## YSc₂Se₄ in Cmcm
r²SCAN results
energy above the convex hull: 30 meV atom⁻¹
cohesive energy E_c: 5.19 eV/atom
D(E_F): 0.47 per eV per atom
bare Sommerfeld coefficient: 7.84 mJ/(mol K²)
theoretical density: 5.04 g/cm^3

## Hf₂CoCuSn₂ in P3m1
r²SCAN results
energy above the convex hull: 9 meV atom⁻¹
cohesive energy E_c: 5.01 eV/atom
D(E_F): 0.11 per eV per atom
bare Sommerfeld coefficient: 1.56 mJ/(mol K²)
theoretical density: 10.88 g/cm^3
formation energy with SOC: -0.365 eV/atom

## AlV₂O₄ in I4₁/amd
r²SCAN+U results
energy above the convex hull: 0.0 meV atom⁻¹
D(E_F): 0.12 per eV per atom
bare Sommerfeld coefficient: 1.89 mJ/(mol K²)
theoretical density: 4.53 g/cm^3

## BaMgZn₂Ge₂ in P3̄m1
r²SCAN results
energy above the convex hull: 49 meV atom⁻¹
cohesive energy E_c: 2.80 eV/atom
D(E_F): 0.16 per eV per atom
bare Sommerfeld coefficient: 2.22 mJ/(mol K²)
theoretical density: 5.52 g/cm^3

## MgAgZn in Imma
r²SCAN results
energy above the convex hull: 0.0 meV atom⁻¹
cohesive energy E_c: 2.19 eV/atom
D(E_F): 0.25 per eV per atom
bare Sommerfeld coefficient: 1.80 mJ/(mol K²)
theoretical density: 6.29 g/cm^3

## Pd₃Ag₂Au₃ in Immm
r²SCAN results
energy above the convex hull: 0.0 meV atom⁻¹
cohesive energy E_c: 3.66 eV/atom
D(E_F): 0.22 per eV per atom
bare Sommerfeld coefficient: 4.24 mJ/(mol K²)
theoretical density: 14.26 g/cm^3
formation energy with SOC: -0.126 eV/atom

## HoPtIn in P-62m
r²SCAN results
remark: 4f levels left out
energy above the convex hull: 0.0 meV atom⁻¹
D(E_F): 0.78 per eV per atom
bare Sommerfeld coefficient: 5.55 mJ/(mol K²)
theoretical density: 12.34 g/cm^3
formation energy with SOC: -1.134 eV/atom

## LaPt3B in P4mm
r²SCAN results
energy above the convex hull: 0.0 meV atom⁻¹
cohesive energy E_c: 6.41 eV/atom
D(E_F): 0.11 per eV per atom
bare Sommerfeld coefficient: 1.35 mJ/(mol K²)
theoretical density: 14.55 g/cm^3
formation energy with SOC: -0.937 eV/atom

## Cu₃Sb in Fm3̄m
r²SCAN results
energy above the convex hull: 210 meV atom⁻¹
cohesive energy E_c: 3.35 eV/atom
D(E_F): 0.26 per eV per atom
bare Sommerfeld coefficient: 2.44 mJ/(mol K²)
theoretical density: 8.84 g/cm^3
formation energy with SOC: 0.213 eV/atom
experiment: Cu3Sb (phase not stated): formation enthalpy -2.5 kcal/mol (298 K)

## Ti₄GeC₂As in P6̄m2
r²SCAN results
energy above the convex hull: 32 meV atom⁻¹
cohesive energy E_c: 6.04 eV/atom
D(E_F): 0.35 per eV per atom
bare Sommerfeld coefficient: 6.48 mJ/(mol K²)
theoretical density: 5.66 g/cm^3

## WC-type CrC in P6̄m2
r²SCAN results
energy above the convex hull: 89 meV atom⁻¹
cohesive energy E_c: 5.47 eV/atom
D(E_F): 0.30 per eV per atom
bare Sommerfeld coefficient: 1.42 mJ/(mol K²)
theoretical density: 6.49 g/cm^3

## MnCu₂Zn₈ in P1̄
r²SCAN results
energy above the convex hull: 61 meV atom⁻¹
cohesive energy E_c: 2.11 eV/atom
D(E_F): 0.29 per eV per atom
bare Sommerfeld coefficient: 7.6 mJ/(mol K²)
theoretical density: 7.93 g/cm^3

## Sr₃Pd₂Ag in Pnma
r²SCAN results
energy above the convex hull: 49 meV atom⁻¹
cohesive energy E_c: 3.20 eV/atom
D(E_F): 0.52 per eV per atom
bare Sommerfeld coefficient: 7.32 mJ/(mol K²)
theoretical density: 5.55 g/cm^3

## VPd₂Au in Pmmm
r²SCAN results
energy above the convex hull: 0.0 meV atom⁻¹
cohesive energy E_c: 4.33 eV/atom
D(E_F): 0.54 per eV per atom
bare Sommerfeld coefficient: 5.08 mJ/(mol K²)
theoretical density: 12.49 g/cm^3
formation energy with SOC: -0.258 eV/atom

## Ba₆PtIn₂ in P2₁/c
r²SCAN results
energy above the convex hull: 31 meV atom⁻¹
cohesive energy E_c: 3.02 eV/atom
D(E_F): 0.57 per eV per atom
bare Sommerfeld coefficient: 12.06 mJ/(mol K²)
theoretical density: 4.83 g/cm^3
formation energy with SOC: -0.488 eV/atom

## TiNb₇ in I4/mmm
r²SCAN results
energy above the convex hull: 21 meV atom⁻¹
cohesive energy E_c: 6.19 eV/atom
D(E_F): 1.59 per eV per atom
bare Sommerfeld coefficient: 30.00 mJ/(mol K²)
theoretical density: 8.09 g/cm^3
experiment: Nb0.875Ti0.125 (alloy, Im-3m): Sommerfeld coefficient 8.9 mJ/(mol K²)